Calculated properties

| crystal | symmetry | functional | K0 [GPa] |
|---|---|---|---|
| C14H10CdN12S2 | P21/c | r²SCAN+rVV10 | 17 |
| In2Ga3Sb5 | R3m | PET-OMAD-S (machine-learned potential) | 45 |
| trigonal ZnPt2Sc3 | No. 164 | r²SCAN | 125 |
| rhombohedral CuCo4Ru2 | No. 160 | MACE-MPA-0 (machine-learned potential) | 211 |